formula  space group  theory  valence-band hole effective mass within the ab plane [m₀]
rhombohedral NaCuF2  R-3m  DFT-r2SCAN  2.5